Simulation summary

Compound, Symmetry, Case, Functional, Remark, Substitution energy E_sub [eV]
ordered Ta0.5Nb0.5As0.5P0.5, Cc, "As-site Ge (site 1 of 2), 1 in 8", DFT-PBEsol, -, 0.92
dysprosium ruthenium boride DyRu3B2, P6/mmm, "B-site C, 1 in 12", DFT-PBEsol, -, 0.89
Cr, Pm-3n, "Cu substituting for Cr (12-fold site), 1 in 32", DFT-r2SCAN, -, 0.76
Ca3ScAu4 intermetallic, P4/mmm, "Au-site Ag (14-fold site), 1 in 16", r2SCAN+SOC, doubtful: it includes the strain energy of another functional's geometry, 1.07
scandium nickel germanide ScNi6Ge4, P-6m2, "Ge-site Si (9-fold site), 1 in 12", DFT-r2SCAN, -, -0.86
monoclinic ZrO2, P21/c, "Ce substituting for Zr, 1 in 8", DFT-HSE06, -, 0.39
Co2NiAg intermetallic, I4/mmm, "Ag-site Pb, 1 in 9", vdW-DF-C09, doubtful: it includes the strain energy of another functional's geometry, 0.34
CuRh2O4, I41/amd, "S substituting for O, 1 in 16", DFT (LDA), doubtful: it includes the strain energy of another functional's geometry, 1.35
Ca3Mg7Zn4 intermetallic, C2/m, "Mg-site Cd (3-fold site), 1 in 21", PBEsol+D3(BJ), doubtful: it includes the strain energy of another functional's geometry, -0.29
Pd3Au2In3 intermetallic, P6_3/mcm, "Au-site Ag, 1 in 8", PET-OMAD-S (machine-learned potential), -, 0.11
keithconnite (Pd20Te7), -, "Pd-site Au (site 3 of 4), 1 in 20", PET-MAD-S 1.6 (machine-learned potential), -, 0.66
ilmenite magnesium titanium trioxide, -, "Mg-site Ag, 1 in 8", DFT-HSE06, doubtful: it includes the strain energy of another functional's geometry, 7.09
beta-MoGe2, I4/mmm, "Be substituting for Ge, 1 in 18", DFT-PBEsol, -, 0.53
L12 VPd3, -, "Pd-site Y, 1 in 24", DFT-HSE06, doubtful: it includes the strain energy of another functional's geometry, -2.26
B1 cadmium monoxide, -, "Cd-site Cu, 1 in 16", DFT-PBEsol, -, 1.77